{"compound": "C6H14N4O6", "space_group": "P21/c, No. 14", "method": "rVV10", "volume of the unit cell [Å³]": 511.7, "number of atoms in the cell": 60, "volume per atom [Å³]": 8.528}
{"compound": "AlMgSiP3", "space_group": "Cm, No. 8", "method": "DFT (r2SCAN)", "unit-cell volume [Å³]": 250.1, "number of atoms in the cell": 12}
{"compound": "kesterite Cu2ZnSnSe4", "space_group": "I-4", "method": "RPBE+D3", "unit cell volume [Å³]": 370.0, "number of formula units Z": 2, "volume per atom [Å³]": 23.12}
{"compound": "PdCo", "space_group": "P-3m1", "method": "DFT (PBE)", "remark": "not the ground state", "cell volume V [Å³]": 53.32, "number of formula units Z": 2}
{"compound": "ZnSn2CaO4", "space_group": "P4mm, No. 99", "method": "PBE+D3(BJ)", "volume of the conventional unit cell (8 atoms) [Å³]": 120.5}
{"compound": "Cr2FePd2", "space_group": "Cmcm", "method": "DFT (PBEsol)", "volume of the conventional unit cell [Å³]": 253.1, "number of atoms in the cell": 20}
{"compound": "Ge3S2Se", "space_group": "Immm, No. 71", "method": "DFT (PBE)", "unit cell volume (12 atoms) [Å³]": 253.0}
{"compound": "BaZn2Ge2", "space_group": "I4/mmm", "method": "DFT (r2SCAN)", "conventional cell volume (Z = 2) [Å³]": 218.4}
{"compound": "zirconium diphosphide (ZrP2)", "space_group": "P6/mmm, No. 191", "method": "PET-OMAD-S (machine-learned potential)", "unit cell volume (3 atoms) [Å³]": 47.74, "volume per atom [Å³]": 15.91}
{"compound": "In2RhLa", "space_group": "Cmcm, No. 63", "method": "DFT (r2SCAN)", "unit cell volume [Å³]": 371.7, "number of formula units Z": 4, "volume per atom [Å³]": 23.23}
{"compound": "GaTiSi", "space_group": "Cmcm, No. 63", "method": "r2SCAN+SOC", "unit cell volume (Z = 4) [Å³]": 179.3, "volume per atom [Å³]": 14.94}
{"compound": "MnPt7", "space_group": "I4/mmm", "method": "DFT (r2SCAN)", "cell volume V [Å³]": 242.8, "number of formula units Z": 2}
{"compound": "UPa2Cs3As6", "space_group": "C2/m, No. 12", "method": "r2SCAN+rVV10", "cell volume (Z = 2) [Å³]": 785.3}
{"compound": "CrRhTlO6", "space_group": "P312, No. 149", "method": "DFT (PBEsol)", "volume of the conventional unit cell (9 atoms) [Å³]": 103.8, "volume per atom [Å³]": 11.54}
{"compound": "ordered YMg1.5Cd2.5", "space_group": "Amm2, No. 38", "method": "DFT (PBEsol)", "conventional cell volume [Å³]": 474.0, "number of atoms in the cell": 20, "volume per atom [Å³]": 23.70}
{"compound": "Ba3SeTe2", "space_group": "P-6m2", "method": "PET-OMat-S (machine-learned potential)", "unit cell volume (6 atoms) [Å³]": 252.9}